Simulation summary

Mn(SeO3)2 (space group P2_1/c) / r2SCAN+U / Curie temp.: 22 K / T_ord (mean field): 29 K / Curie-Weiss temperature θCW: 29 K / magnon energy bandwidth: 10 meV / spin-wave stiffness: 24 meV Å² / exchange stiffness parameter: 0.23 pJ/m
CaAg6Si2 (space group P4/mmm) / PET-OMAD-S (machine-learned potential) / elastic constant C44: 47.18 GPa / Hill-averaged Poisson ratio: 0.353 / longitudinal acoustic velocity (polycrystalline average): 4.164 km/s / aggregate shear-wave velocity VS: 1.985 km/s / θD from elastic constants: 255.1 K
AgMg2InSe4 (space group I-42m), holes / r2SCAN + spin-orbit coupling / (S²σ/τ)_max at T = 300 K subject to abs(S) ≥ 100 μV/K: 14 ×10¹⁰ W/(m K² s)
Na4PuHf3S8 (space group R-3m) / r²SCAN / magnetic moment per atom: 0.00 μ_B/atom
CeBr3 (space group P63/m) / r2SCAN+U / density of states effective mass for electrons: 32 m0 / effective conduction band density of states (300 K): 4.6e+21 per cm³ / energy difference from the first conduction band to the next with the same spin: 0.00 eV / exchange splitting between the conduction band minima of the two spin channels: 0.89 eV / mh*: 29 m0 / hole density-of-states effective mass: 17 m0
CsGaCl3 (space group Pm-3m) / GGA-PBEsol / volume: 26.5 Å^3/atom
BaMgAsF (space group P4/nmm), missing barium atom, in the growth that favours it most / r2SCAN with HSE06 band edges (remark: further charges may be stable) / defect formation energy of the -2 charge state for EF at the valence band edge: 4.50 eV
TaRhGa (space group P-6m2) / r²SCAN / closest Rh–Ga contact distance: 2.49 Å / smallest tantalum–tantalum separation d_min: 2.82 Å
CoGaAlO4 (space group P4122), at 300 K / r2SCAN+U / ω at 50% κph accumulation (100 nm grains): 96 cm-1 / ω at 90% κph accumulation (100 nm grains): 218 cm-1
BaB2S (space group P4/nmm) / r2SCAN+rVV10 / B0: 67 GPa
RbCrV2O7 (space group P2/c), at 300 K / r2SCAN+U / phonon thermal conductivity along the a axis: 1.5 W/m-K / b-direction phonon thermal conductivity kph: 4.5 W/m-K / phonon thermal conductivity parallel to c: 5.7 W/m-K
Mg3ZnCd (space group Imm2), at 1 GPa / HSE / electronic DOS in a window of about ±0.2 eV centered on the Fermi energy: 0.260 states/eV per atom
Nb3VTe6 (space group P6322) / r2SCAN+rVV10 / density of states at the Fermi energy: 0.13 per eV per atom
film of ZrRuSi on InAlAs2(110) / r²SCAN / interfacial energy: 1.00 J/m^2
Ti2CTe2 (space group P-3m1) / r2SCAN+rVV10 / bulk resistivity times mean free path along the axis where the product is largest: 44.9 ×10⁻¹⁶ Ω m²
NaBaCrF6 (space group P312) / r2SCAN+U / Vzz(Na): 0.75 ×10²¹ V/m² / EFG asymmetry parameter η at the Na site: 0.00 / magnitude of CQ(Na): 1.88 MHz / Na NQR frequency ν_NQR (highest line): 0.940 MHz / Vzz(Ba): -5.38 ×10²¹ V/m² / EFG asymmetry parameter η at the Ba site: 0.00